Computed values

1. silicon dicarbodiimide (P$\bar{4}$n2), (110) slab: r²SCAN E$_{surf}$ 1.08 J m⁻²
2. Ga$_7$Zn$_5$Sr (Imm2): r²SCAN density of electronic states at ε$_F$ 0.30 per eV per atom
3. WZnCa$_2$N$_4$ (Pmn2$_1$): r²SCAN (remark: elastically unstable) crystallographic density D$_x$ 5.29 g/cm³
4. CsK(H6TeO6)(SO4) (P21/c): r2SCAN shifted to the HSE06 gap RI (long-wavelength limit) 1.57, electronic dielectric constant 2.47, optical constant n at 589 nm 1.58, zero-frequency electronic birefringence Δn(0) 0.011, birefringence Δn at 589 nm 0.011, Abbe no. 68
5. AlFe$_5$Si$_4$ (P4/mmm): r²SCAN K$_0$ 258 GPa
6. Mo$_2$MnCaO$_8$ (I$\bar{4}$m2): r2SCAN+U average partial charge on calcium by Bader partitioning 1.65 e, average partial charge on manganese by Bader partitioning 1.65 e, average partial charge on molybdenum by Bader partitioning 2.74 e, average partial charge on oxygen by Bader partitioning -1.10 e
7. Zr$_2$InSiN$_5$ (P4/nmm): r²SCAN enthalpy of formation -1.07 eV atom⁻¹
8. C$_6$PF$_{15}$ (R$\bar{3}$): r2SCAN+rVV10 main component V$_{zz}$ of the EFG tensor at P -14.4 ×10²¹ V/m², EFG asymmetry parameter η at the P site 0.00
9. IrAgTe$_4$ (P2/m), (100) slab: r²SCAN (remark: on (100), next to Te) H$_2$ dissociation barrier starting from the gas-phase molecule at the r2SCAN level 0.66 eV, dissociative chemisorption energy of H$_2$ with fragments on neighbouring sites at the r²SCAN level 0.32 eV, H$_2$ dissociation TS energy (r2SCAN) 0.66 eV
10. Hf$_3$O$_3$N$_2$ (Cm), O self-interstitial: HSE E(0/2-) - E$_{VBM}$ 2.24 eV, E$_{CBM}$ - E(0/2-) 2.30 eV
11. CoLiRbO$_3$ (Cmcm): r2SCAN+U valence-band separation E$_{v1}$ − E$_{v2}$ within the VBM spin channel 0.27 eV
12. In6PBi4Sb (P3m1): GGA-PBEsol modulus of rigidity (Hill average) 16.31 GPa, modulus of elasticity (Hill average) 43.02 GPa, C$_{11}$ 62.01 GPa, C$_{12}$ 31.27 GPa, C$_{13}$ 23.16 GPa, C$_{33}$ 77.46 GPa
13. MgZn3Sb4 (P21): r²SCAN net magnetization 0.00 μB/atom
14. ScSr$_2$O$_3$F (P4/nmm), conduction electrons: r2SCAN + SOC maximum power factor divided by relaxation time at 900 K with a Seebeck coefficient magnitude of at least 100 μV/K 12 ×10¹⁰ W/(m K² s)
15. AmLi$_5$O$_6$ (C2/m): r²SCAN minimum Am–O interatomic distance 1.92 Å, minimum Li–O interatomic distance 2.06 Å
16. VAgRb$_2$S$_4$ (Fddd), p-type carriers: r2SCAN + SOC peak thermoelectric power factor per relaxation time at room temperature 12 ×10¹⁰ W/(m K² s), peak thermoelectric power factor per relaxation time at 600 K 28 ×10¹⁰ W/(m K² s), peak thermoelectric power factor per relaxation time at 900 K 40 ×10¹⁰ W/(m K² s)
17. hexagonal delafossite CuScO$_2$, Nb substituting for Cu, 1 out of 8: DD-r2SCANH (remark: doubtful: differences from other cells or methods may come from unequal k-meshes, smearings or other settings) largest on-site spin moment 0.891 μB
18. Tb2IrZn (P21/m): phonons alone in r2SCAN, at 300 K r2SCAN electron mean free path at room temperature 3.8 nm
19. InGaZnO4 (P2/m), Zn on Ga's site next to a vacancy of Ga, an ordered alloy: HSE (remark: the host may rearrange around Zn_Ga–v_Ga(0); the host may rearrange around v_Ga(0); v_Ga can rearrange into a lower defect) binding energy of the complex (E$_F$ at midgap, > 0 is attractive) 0.28 eV, binding energy of the complex (neutral pair from neutral constituents, > 0 is attractive) 1.16 eV
20. BaAgAuSe2 (Cmme): r2SCAN+rVV10 average partial charge on silver by Bader partitioning 0.34 e, average partial charge on barium by Bader partitioning 1.44 e, average partial charge on gold by Bader partitioning -0.07 e, average partial charge on selenium by Bader partitioning -0.86 e
21. ErCsGeTe$_3$ (P2$_1$/m): r2SCAN+rVV10 atomic volume 37.7 A^3/atom
22. sodium acid fluoride (R$\bar{3}$m), Cd substituting for Na, 1 out of 8: GGA-PBEsol total spin moment per cell 1 μB, largest on-site spin moment 0.267 μB
23. wolframite-type magnesium wolframate, N substituting for O, 4g site at (0.28, 0.39, 0.06): r2SCAN with HSE06 band edges (remark: further charges may be stable) number of unpaired spins in charge state +3 0.00, number of unpaired spins in charge state +1 0.00, number of unpaired spins in charge state 0 1, number of unpaired spins in charge state -1 0.00
24. BaGe$_3$Se$_4$ (Pm): r2SCAN+rVV10 electron effective mass along b 0.19 mₑ, conduction-band effective mass at 4° from the a axis 0.26 mₑ, m$_e$* (4° from c*) 5.0 mₑ
25. Hf$_{24.6}$La$_{13.9}$O$_{44.3}$N$_{17.2}$ glass: r2SCAN+rVV10 (remark: a learned potential made the glass) κ$_{min}$ (Cahill-Pohl, 300 K) 0.78 W/mK, Cahill–Pohl κ$_{min}$ in the high-temperature limit 0.84 W/mK, speed of sound (longitudinal) 4.48 km/s, transverse speed of sound 2.27 km/s
26. Y$_8$C$_3$OSe$_4$ (R$\bar{3}$m): r²SCAN ħω_ph at 50% of cumulative ρ(77 K) 17 meV
27. Mg$_2$Si$_2$As$_3$P (C2), Si-site vacancy: r2SCAN with HSE06 band edges (remark: further charges may be stable) emission FWHM at room temperature for electron capture in charge state +1 0.44 eV
28. HfAu4 (I4/m): r²SCAN real part of the dielectric function at 633 nm -3.1, imaginary permittivity ε″ at 633 nm 28
29. Am$_2$MnCuO$_6$ (P2$_1$/c): HSE computed band gap 0.90 eV
30. Mg$_2$SrS$_3$ (P$\bar{3}$m1): r²SCAN rms thermal displacement of Sr atoms parallel to c at 298 K 0.092 Å, rms displacement of Sr perpendicular to c at 298 K 0.084 Å, rms thermal displacement of Mg atoms parallel to c at 298 K 0.100 Å, rms displacement of Mg perpendicular to c at 298 K 0.106 Å, rms thermal displacement of S atoms parallel to c at 298 K 0.085 Å, rms displacement of S perpendicular to c at 298 K 0.088 Å
31. Mg4Te3S (Pmn21), at 300 K: r2SCAN+rVV10 lattice thermal conductivity along the a axis 6.5 W/mK, κ$_L$ along b 5.9 W/mK, c-axis lattice thermal conductivity 7.4 W/mK
32. Bi$_5$La$_3$O$_{12}$ (I$\bar{4}$3m): r²SCAN α$_h$ 8.41, average LO phonon energy 50 meV